* Y2SbTe (P4/mmm): PBEsol unit cell volume (4 atoms) 113.3 Å³, volume per atom 28.33 Å³